AtHfN (space group Pmmn) by PET-MAD-S 1.6+D3(BJ) (machine-learned potential) → unit cell volume (Z = 2) 147.3 Å³
Li2RaSiS4 (space group I-42m) by DFT-PBEsol → unit cell volume 354.9 Å³, number of formula units Z 2, volume per atom 22.18 Å³